Simulation summary

Formula; Space group; Method; ωLO,max [cm⁻¹]
BaAgAuSiTe4; C2; r2SCAN and r2SCAN+rVV10; 364
trigonal O2 Pr2 Se1; P3̄m1; DFT-r2SCAN; 527
orthorhombic Pb1 S4 Sc2; Pnma; DFT-r2SCAN; 385
TiBr3; P-1; r2SCAN+U+rVV10 and HSE06; 332
Pm2O3; C2/m; DFT-r2SCAN; 601
triclinic Al1 H4 K1 O14 P4; P1̄; r2SCAN and r2SCAN+rVV10; 3038
CaMn4Si5O15; P-1; r2SCAN+U and HSE06; 1128
LaMg2VN4; Pmn21; DFT-r2SCAN; 849